rock-salt MnO in Fm-3m was studied in PBE+U, where its theoretical band gap equals 1.60 eV. In the lab, MnO (Fm-3m) shows a band gap of 3.6 eV (298 K).